According to DFT (LDA), CoPd₄Zn (P4/mmm) has a conventional cell volume of 79.43 Å³, a number of formula units Z of 1 and a volume per atom of 13.24 Å³.
According to DFT (r2SCAN), CaGa2Ge2O8 (C2/c) has a volume of the unit cell of 1491 Å³ and a number of formula units Z of 8.
At the DFT (r2SCAN) level, W₄HfCN₄ (R3m) shows a unit-cell volume (hexagonal axes, 30 atoms) of 319.9 Å³.
According to optB88-vdW, NiClI (R3m) has a unit cell volume (hexagonal axes) of 222.0 Å³ and a number of formula units Z of 3.
At the TM level, Heusler YAg₂In shows a conventional cell volume (Z = 4) of 327.9 Å³.
At the DFT-PBEsol level, In₂SbSe (P4/mmm) shows a volume of the conventional unit cell (Z = 1) of 103.4 Å³.
According to optPBE-vdW, Mg₄Pd₃Cd (R3̄m) has a unit cell volume (hexagonal axes) of 415.5 Å³ and a number of formula units Z of 3.
At the r²SCAN+SOC level, LaAgZn₂ (R3̄m) shows a conventional cell volume (hexagonal axes) of 262.1 Å³ and a number of formula units Z of 3.
According to DFT-PBE, Pr₅Fe₂B₆ (R3̄m) has a volume of the unit cell (hexagonal axes, Z = 3) of 650.5 Å³.
At the rev-vdW-DF2 level, SiAsS (P1̄) shows a unit-cell volume (6 atoms) of 137.2 Å³ and a volume per atom of 22.86 Å³.
At the r²SCAN+rVV10 level, černýite (Cu₂CdSnS₄) shows a cell volume of 334.6 Å³ and a number of formula units Z of 2.
According to BEEF-vdW, RuGe (P6/mmm) has a cell volume of 103.0 Å³, a number of atoms in the cell of 6 and a volume per atom of 17.17 Å³.
At the HSEsol level, Ba₂₄Sb₇(BO₃)₈F (Cm) shows a cell volume (128 atoms) of 3050 Å³.
According to DFT (r2SCAN), La₆BiSe₁₂ (R3̄) has a unit cell volume (hexagonal axes, 57 atoms) of 1791 Å³ and a volume per atom of 31.42 Å³.
According to PET-MAD-S 1.6 (machine-learned potential), CdZnTe₂ (Pmc2₁) has a unit cell volume of 253.6 Å³, a number of formula units Z of 2 and a volume per atom of 31.70 Å³.
At the DFT (r2SCAN) level, TaWAu (P4/nmm) shows a unit cell volume of 101.4 Å³ and a number of atoms in the cell of 6.